Task: estimate the hybrid DFT (HSE06) result for AgPt₃Cu₂Al₂ (Fmmm).
Answer: unit cell volume 451.1 Å³, number of atoms in the cell 32 and volume per atom 14.10 Å³